When V$_2$Cr$_2$Al$_5$ in Immm is calculated with PBEsol+DMFT, the electronic heat capacity coefficient γ is 52.461 mJ/(mol K²). When Y$_2$AgSn$_3$ in Fmmm is calculated with DFT (r2SCAN), the energy above hull is 185 meV/atom, the cohesive energy is 3.95 eV/atom, the states at Fermi level is 0.37 per eV per atom, the unenhanced Sommerfeld coefficient is 5.28 mJ/(mol K²), the density is 7.15 g/cm³ and the formation energy with spin-orbit coupling is -0.469 eV/atom. When Zr2Ti2C3 in C2/m is calculated with DFT (r2SCAN), the vibrational entropy (50 K) is 2.8 J/(mol K), the vibrational entropy (100 K) is 20.3 J/(mol K), the vibrational entropy (200 K) is 70.0 J/(mol K), the vibrational entropy (298 K) is 116.9 J/(mol K), the vibrational entropy (600 K) is 221.2 J/(mol K) and the vibrational entropy (1000 K) is 305.9 J/(mol K). When BaPdAs2 in Cmcm is calculated with DFT (r2SCAN), the energy above hull is 0.0 meV/atom, the cohesive energy is 3.89 eV/atom, the states at Fermi level is 0.30 per eV per atom, the unenhanced Sommerfeld coefficient is 2.80 mJ/(mol K²) and the density is 6.92 g/cm³.